First-principles data

We ran r2SCAN+U on cobalt(II) antimonate (CoSb$_{2}$O$_{6}$) [No. 162] (remark: without scattering by spins) and found that its a-axis lattice thermal conductivity κ$_{lat}$ at 300 K (r2SCAN+U, phonon BTE) is 13.56 W m⁻¹ K⁻¹, its κ$_{lat}$,b (300 K, BTE, r²SCAN+U) is 13.56 W m⁻¹ K⁻¹, its phonon thermal conductivity in the c direction at 300 K from the BTE with r2SCAN+U force constants is 9.30 W m⁻¹ K⁻¹, its r2SCAN+U Boltzmann-transport lattice thermal conductivity κ$_{l}$ along the highest-κ direction at 300 K is 13.56 W m⁻¹ K⁻¹ and its directionally averaged isotopically pure lattice thermal conductivity κ$_{lat}$ at 300 K from the Boltzmann transport equation with r²SCAN+U is 12.20 W m⁻¹ K⁻¹.